DFT results

formula & space group & functional & remark & result \\
\hline
VIr & C2/m & LDA & - & cell volume (Z = 2) 52.74 Å³ \\
LiPbF$_{3}$ & Pnma & HSE06 & - & cell volume 252.4 Å³; number of atoms in the cell 20 \\
RuPt2NiSi2 & R-3m & PET-OMat-S (machine-learned potential) & - & cell volume (hexagonal axes) 275.0 Å³; number of atoms in the cell 18 \\
RbICl$_{2}$ & R-3m & LDA & - & cell volume (hexagonal axes) 352.8 Å³; number of atoms in the cell 12 \\
ScTiPd$_{6}$ & P4/mmm & r2SCAN & - & cell volume (8 atoms) 122.2 Å³ \\
Sr$_{2}$LaNbO$_{6}$ & C2/m & PBEsol & - & cell volume 298.3 Å³; number of atoms in the cell 20 \\
CuZr & Cm & r2SCAN & - & cell volume 277.7 Å³; number of atoms in the cell 16 \\
InGeS$_{3}$ & C2/m & LDA & - & cell volume 428.8 Å³; number of atoms in the cell 20 \\
TaRh2Al & P4/mmm & PET-OMat-S (machine-learned potential) & - & cell volume (4 atoms) 58.86 Å³ \\
FeCoPt$_{2}$Ni$_{4}$ & C222 & HSE06 & - & cell volume 203.5 Å³; number of formula units Z 2 \\
MgCu$_{3}$O$_{4}$ & P-43m & vdW-DF-cx & - & cell volume 91.77 Å³; number of formula units Z 1; volume per atom 11.47 Å³ \\
ZrNiGe$_{2}$ & Pmn2$_{1}$ & PBE & - & cell volume 132.5 Å³; number of formula units Z 2; volume per atom 16.56 Å³ \\
CdHgTe$_{2}$ & Pmc2$_{1}$ & SevenNet-0 (machine-learned potential) & - & cell volume 293.8 Å³; number of formula units Z 2 \\
NbGeSe & P4/nmm & HSE06+D3(BJ) & doubtful: the cells may differ in a second way, such as a distortion that only some of them made, so their differences needn't come from the stated change & cell volume (6 atoms) 99.94 Å³; volume per atom 16.66 Å³ \\
SrTe2 & I4/mcm & r²SCAN+rVV10 & - & cell volume 415.1 Å³; number of formula units Z 4 \\
pyrite-type PdSb$_{2}$ & - & PET-MAD-S 1.6 (machine-learned potential) & - & cell volume 279.0 Å³; number of atoms in the cell 12 \\